Simulation summary

Formula	Space group	Case	Functional	Result
orthorhombic Ba3Au2Al2	Immm	-	DFT (r2SCAN)	ρλ along the worst axis 46.1 ×10⁻¹⁶ Ω m²
tetragonal Ag3Hg2In3Te8	P-4	-	r2SCAN+rVV10	DOS-weighted average phonon frequency ω_av 98 cm⁻¹; Debye temperature from the mean phonon frequency 188 K; largest gap in the phonon spectrum 16 cm⁻¹; zero-point vibrational energy (ZPVE) 18.2 meV per atom; c_v at 298 K 0.186 kJ/(kg K)
orthorhombic Sc3MnB7	Cmcm	-	DFT (r2SCAN)	K_0 196 GPa
WSe2	P-6m2	-	r2SCAN+rVV10 and r2SCAN	largest squared electromechanical coupling factor for thickness-shear vibration 0.3 %; maximum effective transverse piezoelectric coefficient e_31,f 0.21 C/m²; maximum energy harvesting figure of merit 0.34 GPa
orthorhombic Ti5Si2Bi	Fmmm	-	DFT (r2SCAN)	lattice constant a 9.400 angstrom; cell parameter along the b axis 9.402 angstrom; lattice constant c 12.24 angstrom
monoclinic Cs2NiCrSe4	C2/c	-	r2SCAN+rVV10	electric field gradient (EFG) V_zz at cesium nuclei 5.75 ×10²¹ V/m²; asymmetry parameter of the electric field gradient at Cs 0.57; Cs quadrupolar coupling constant C_Q (absolute value) 0.477 MHz; highest-frequency Cs NQR line 0.099 MHz; electric field gradient (EFG) V_zz at nickel nuclei -9.63 ×10²¹ V/m²; asymmetry parameter of the electric field gradient at Ni 0.03
monoclinic Ca2RhRuO6	P2_1/c	-	r2SCAN + SOC	magnetocrystalline anisotropy constant 0.16 MJ/m³; E_MAE 0.11 meV per magnetic atom; magnetocrystalline anisotropy field μ₀H_A 1.3 T; magnetic hardness parameter 1.43; BH_max limit 19 kJ/m³; magnetic polarization J (spin only) 0.31 T
GaAs0.927N0.073	F-43m	randomly mixed alloy	DFT (r2SCAN)	mixing enthalpy 58.7 meV per atom; ΔH_mix/[x(1 − x)] 1.742 eV per shared site; calculated density 5.36 g/cc; V/V_Vegard − 1 -0.1 %
monoclinic Ca2Sc2O5	P2_1/m	-	DFT (r2SCAN)	heat of formation -3.56 eV atom⁻¹
orthorhombic Ba3La2Cr2Ti3O15	Cmmm	-	r2SCAN+U	distance to the convex hull 13 meV per atom; calculated density 6.34 g/cc
monoclinic Sr3Au4Ga2	C2/m	-	DFT (r2SCAN)	spectral width of the indefinite-permittivity range 0.00 eV; mean imaginary part of the interband dielectric function from 800 to 2500 nm 39
cubic ZrFeBi	F-43m	j: 0.41, double counting: fixed, bands: pbesol, kelvin: 600	PBEsol+DMFT at 600 K with J = 0.41 eV and a fixed double counting, paramagnetic	DMFT gap in the paramagnetic phase 0.0 eV; DMFT mass enhancement 1/Z 1.70; Sommerfeld parameter γ per f.u. in dynamical mean-field theory (DMFT) 25.3 mJ/(mol K²); largest dynamically screened local magnetic moment along a single axis in the paramagnetic phase (DMFT) 0.72 Bohr magnetons; maximum root-mean-square z component of the instantaneous local moment in DMFT 1.68 Bohr magnetons